Computed values

Task: estimate the r2SCAN+rVV10 result for Sc14Se6S15 (P21/m).
Answer: cell volume (Z = 2) 1525 Å³

Q: What does DFT (r2SCAN) give for Sr2CuN2 (I4/mmm)?
A: The cell volume (Z = 2) is 182.7 Å³.

Task: estimate the r2SCAN+rVV10 result for ThPdBi (F-43m).
Answer: cell volume (Z = 4) 320.3 Å³

Task: estimate the DFT (r2SCAN) result for CaMgSi (P63/mmc).
Answer: cell volume 136.8 Å³, number of atoms in the cell 6 and volume per atom 22.80 Å³